Calculated properties

Task: estimate the r²SCANh result for Pb3Cl3I2Br in R3 (remark: doubtful: it includes the strain energy of another functional's geometry).
Answer: enthalpy of mixing ΔH_mix from the P3m1 end members PbClI and PbClBr 1.195 meV per atom